Simulation summary

According to PBEsol, tetragonal Ta3MoW2Al2 in I4mm has a longitudinal sound velocity vl (polycrystalline) of 4.823 km/s, a shear sound speed (polycrystalline) of 2.398 km/s and a ΘD (elastic) of 316.5 K.